Calculated properties

Q: What does r2SCAN give for inverse Heusler CoMn2Si (space group F-43m)?
A: The elastic modulus c11 is 291 GPa, the elastic modulus c12 is 106 GPa and the elastic modulus c44 is 137 GPa.

Task: estimate the r2SCAN result for Ga4HgP4Se (space group R3m).
Answer: largest longitudinal piezoelectric stress constant 0.38 C/m², piezoelectric coefficient d33 maximized over crystal orientation 4.3 pC/N, largest shear component of the piezoelectric strain tensor 10.5 pC/N, absolute value of the hydrostatic piezoelectric charge coefficient 0.8 pC/N, largest longitudinal piezoelectric voltage constant 34.0 mV m/N and maximum piezoelectric coupling k² for the thickness mode 0.8 %